First-principles data

- CsNaLiAs [P21/m]: r2SCAN+rVV10 unit cell volume (Z = 2) 236.2 Å³
- orthorhombic Ag2Tl2AsCl [#31]: SevenNet-0 (machine-learned potential) unit-cell volume 343.1 Å³, number of atoms in the cell 12
- orthorhombic Ir2RhAl3 [#65]: HISS+SOC unit cell volume 156.8 Å³, number of formula units Z 2, volume per atom 13.06 Å³
- α-caesium lead chloride: DFT (PBEsol) volume of the unit cell (5 atoms) 177.4 Å³